| Crystal | Space group | Theory | Result |
|---|---|---|---|
| TlAgHg2Cl8 | P-1 | r2SCAN+rVV10 | formation energy -0.82 eV/atom |
| VMn2CoIr2Ga2 | P-4m2 | DFT-r2SCAN | elastic constant (C11) 330 GPa; elastic constant (C12) 65.5 GPa; elastic constant (C13) 155 GPa; elastic constant (C33) 240 GPa; elastic constant (C44) 130 GPa; elastic constant (C66) 48.6 GPa |